Simulation summary

Task: estimate the CHGNet 0.3.0+D3(BJ) (machine-learned potential) result for 4H-SnS2 (space group P63mc, #186).
Answer: cell volume V 134.9 Å³ and number of atoms in the cell 6

Q: What does r²SCAN give for Ba2LaReO6 (space group P21, #4)?
A: The unit cell volume (Z = 2) is 323.0 Å³.